Calculated properties

When monoclinic NaSbS2 (C2/c) is calculated with r²SCAN+rVV10, the cell volume V (16 atoms) is 378.4 Å³. We ran SevenNet-0 (machine-learned potential) on PdCuNiSn2 (P3m1, #156) and found that its cell volume V (5 atoms) is 88.81 Å³.